Computed values

AuCu₅Ge (space group Cmmm, #65) by DFT-r2SCAN -> unit cell volume 195.6 Å³, number of formula units Z 2
TbNbSi (space group P4/nmm) by DFT-PBEsol -> unit cell volume 119.9 Å³, number of formula units Z 2